CuCo3(PO4)4 in Pm
functional: r²SCAN+U
number of 2p electrons per oxygen atom in filled states: 5.0
VBM-referenced center of mass of the occupied O 2p partial DOS: -3.05 eV

LaAg5Te4 in Immm
functional: r²SCAN+rVV10
number of 4d electrons per silver atom in filled states: 9.9
VBM-referenced center of mass of the occupied Ag 4d partial DOS: -4.49 eV
number of 5d electrons per lanthanum atom in filled states: 1.9
number of 4f electrons per lanthanum atom in filled states: 0.2
VBM-referenced center of mass of the occupied La 4f partial DOS: -1.42 eV
number of 5s electrons per tellurium atom in filled states: 1.8

Ba₃Ca₂Au₄Zn₂ in P3̄m1, trigonal
functional: DFT-r2SCAN
number of 5p electrons per barium atom in filled states: 6.0
occupied Ba 5p band centre relative to EF: -14.05 eV
number of 5d electrons per gold atom in filled states: 9.8
occupied Au 5d band centre relative to EF: -4.80 eV
number of 3d electrons per zinc atom in filled states: 10
occupied Zn 3d band centre relative to EF: -7.51 eV

Sc₅Hf₂Zr₄ in C2/m, monoclinic
functional: DFT-r2SCAN
number of 3d electrons per scandium atom in filled states: 1.9
occupied Sc 3d band centre relative to EF: -0.97 eV
number of 5d electrons per hafnium atom in filled states: 3.1
occupied Hf 5d band centre relative to EF: -1.21 eV
number of 4d electrons per zirconium atom in filled states: 3.1
occupied Zr 4d band centre relative to EF: -1.20 eV

In₁₀IrS₁₀ in Pbam, orthorhombic
functional: r²SCAN+rVV10
number of 5s electrons per indium atom in filled states: 1.1
occupied In 5s band centre relative to EF: -5.10 eV
number of 5p electrons per indium atom in filled states: 1.5
number of 5d electrons per iridium atom in filled states: 8.1
occupied Ir 5d band centre relative to EF: -1.95 eV
number of 3p electrons per sulfur atom in filled states: 4.6

Mg₄Ag₃Ga₅ in P1̄, triclinic
functional: DFT-r2SCAN
number of 4d electrons per silver atom in filled states: 9.8
occupied Ag 4d band centre relative to EF: -5.52 eV
number of 4s electrons per gallium atom in filled states: 1.4
occupied Ga 4s band centre relative to EF: -6.27 eV
number of 4p electrons per gallium atom in filled states: 2.7
occupied Ga 4p band centre relative to EF: -3.30 eV

Pb(HF)2(AsF6)2 in P-1
functional: r²SCAN+rVV10
number of 4p electrons per arsenic atom in filled states: 0.9
VBM-referenced center of mass of the occupied As 4p partial DOS: -5.06 eV
number of 1s electrons per hydrogen atom in filled states: 0.3
VBM-referenced center of mass of the occupied H 1s partial DOS: -5.68 eV
number of 2p electrons per fluorine atom in filled states: 5.5
VBM-referenced center of mass of the occupied F 2p partial DOS: -2.31 eV

Mn₆Zn₂CN in P4/mmm, tetragonal
functional: DFT-r2SCAN
number of 2p electrons per nitrogen atom in filled states: 4.4
occupied N 2p band centre relative to EF: -6.29 eV

LaMgZnAl in F4̄3m, cubic
functional: DFT-r2SCAN
number of 3p electrons per aluminum atom in filled states: 2.5
occupied Al 3p band centre relative to EF: -2.01 eV

Ca₂Pd₅Cu₂Ge in P4/mbm, tetragonal
functional: DFT-r2SCAN
number of 4d electrons per palladium atom in filled states: 9.5
occupied Pd 4d band centre relative to EF: -2.87 eV
number of 3d electrons per copper atom in filled states: 9.8
occupied Cu 3d band centre relative to EF: -2.69 eV
number of 4s electrons per germanium atom in filled states: 1.5
occupied Ge 4s band centre relative to EF: -8.59 eV

Rb₂MgThTe₄ in P2/m, monoclinic
functional: r²SCAN+rVV10
number of 4p electrons per rubidium atom in filled states: 6.0
VBM-referenced center of mass of the occupied Rb 4p partial DOS: -11.02 eV
number of 6d electrons per thorium atom in filled states: 2.3
number of 5f electrons per thorium atom in filled states: 0.6
VBM-referenced center of mass of the occupied Th 5f partial DOS: -0.89 eV
number of 5s electrons per tellurium atom in filled states: 1.8

UNiC2 in P4/nmm
functional: DFT-r2SCAN
number of 2p electrons per carbon atom in filled states: 3.0
occupied C 2p band centre relative to EF: -4.74 eV

Sc₄GaN₂S in P6̄m2, hexagonal
functional: DFT-r2SCAN
number of 2p electrons per nitrogen atom in filled states: 4.2
occupied N 2p band centre relative to EF: -4.13 eV
number of 3p electrons per sulfur atom in filled states: 4.8
occupied S 3p band centre relative to EF: -4.76 eV

CaGaF₅ in C2/c, monoclinic
functional: DFT-r2SCAN
number of 4s electrons per gallium atom in filled states: 0.4
VBM-referenced center of mass of the occupied Ga 4s partial DOS: -5.07 eV
number of 4p electrons per gallium atom in filled states: 0.5
VBM-referenced center of mass of the occupied Ga 4p partial DOS: -2.95 eV
number of 2p electrons per fluorine atom in filled states: 5.7
VBM-referenced center of mass of the occupied F 2p partial DOS: -1.47 eV

double perovskite Sr₂GdIrO₆
functional: DFT-r2SCAN
number of 5d electrons per gadolinium atom in filled states: 1.4
occupied Gd 5d band centre relative to EF: -4.04 eV
number of 4f electrons per gadolinium atom in filled states: 7.1
occupied Gd 4f band centre relative to EF: -3.40 eV
number of 5d electrons per iridium atom in filled states: 6.3
occupied Ir 5d band centre relative to EF: -4.67 eV

Tl₂Fe₂O₇ in R3̄m, rhombohedral
functional: r²SCAN+U
number of 2p electrons per oxygen atom in filled states: 4.9
occupied O 2p band centre relative to EF: -3.24 eV

SrCaCuGa in Amm2, orthorhombic
functional: DFT-r2SCAN
number of 3d electrons per copper atom in filled states: 9.8
occupied Cu 3d band centre relative to EF: -3.03 eV
number of 4s electrons per gallium atom in filled states: 1.6
occupied Ga 4s band centre relative to EF: -6.08 eV
number of 4p electrons per gallium atom in filled states: 3.4
occupied Ga 4p band centre relative to EF: -1.57 eV

AgPuSe₂ in P4̄2₁m, tetragonal
functional: r²SCAN+rVV10
number of 4d electrons per silver atom in filled states: 9.8
VBM-referenced center of mass of the occupied Ag 4d partial DOS: -4.06 eV
number of 6d electrons per plutonium atom in filled states: 2.1
number of 5f electrons per plutonium atom in filled states: 5.4
VBM-referenced center of mass of the occupied Pu 5f partial DOS: -0.75 eV
number of 4p electrons per selenium atom in filled states: 4.5

ZrTi₂Al₄ in I4/mmm, tetragonal
functional: DFT-r2SCAN
number of 4d electrons per zirconium atom in filled states: 3.1
occupied Zr 4d band centre relative to EF: -1.53 eV
number of 3d electrons per titanium atom in filled states: 3.0
occupied Ti 3d band centre relative to EF: -1.38 eV
number of 3p electrons per aluminum atom in filled states: 2.4
occupied Al 3p band centre relative to EF: -2.80 eV

Sc₂Pt₃CuSi₄ in P4̄m2, tetragonal
functional: DFT-r2SCAN
number of 3d electrons per scandium atom in filled states: 1.8
occupied Sc 3d band centre relative to EF: -2.13 eV
number of 5d electrons per platinum atom in filled states: 9.0
occupied Pt 5d band centre relative to EF: -4.74 eV
number of 3d electrons per copper atom in filled states: 9.7
occupied Cu 3d band centre relative to EF: -3.62 eV

RbIn₂UBr₆ in R3, rhombohedral
functional: r²SCAN+U
number of 4p electrons per rubidium atom in filled states: 6.0
VBM-referenced center of mass of the occupied Rb 4p partial DOS: -11.38 eV
number of 5s electrons per indium atom in filled states: 1.9
VBM-referenced center of mass of the occupied In 5s partial DOS: -3.41 eV
number of 5p electrons per indium atom in filled states: 0.8
number of 6d electrons per uranium atom in filled states: 1.7

CsAg₂I₃ in Pnma, orthorhombic
functional: r²SCAN+rVV10
number of 5p electrons per cesium atom in filled states: 6.0
VBM-referenced center of mass of the occupied Cs 5p partial DOS: -7.62 eV
number of 4d electrons per silver atom in filled states: 9.9
VBM-referenced center of mass of the occupied Ag 4d partial DOS: -2.92 eV
number of 5p electrons per iodine atom in filled states: 5.5
VBM-referenced center of mass of the occupied I 5p partial DOS: -1.70 eV

RbAgCeF₆ in P312, trigonal
functional: DFT-r2SCAN
number of 4p electrons per rubidium atom in filled states: 6.0
VBM-referenced center of mass of the occupied Rb 4p partial DOS: -8.49 eV
number of 4d electrons per silver atom in filled states: 9.9
VBM-referenced center of mass of the occupied Ag 4d partial DOS: -0.58 eV
number of 5d electrons per cerium atom in filled states: 1.2
VBM-referenced center of mass of the occupied Ce 5d partial DOS: -4.16 eV

CeAc₂CrO₆ in Fm3̄m, cubic
functional: r²SCAN+U
number of 6d electrons per actinium atom in filled states: 1.0
occupied Ac 6d band centre relative to EF: -5.81 eV
number of 5f electrons per actinium atom in filled states: 0.3
occupied Ac 5f band centre relative to EF: -5.37 eV
number of 2p electrons per oxygen atom in filled states: 4.8
occupied O 2p band centre relative to EF: -5.48 eV